Computed values

Compound & Symmetry & Method & Magnetic moment [μB/atom] \\
\hline
WMnFe & R-3m & r2SCAN meta-GGA & 0.19 \\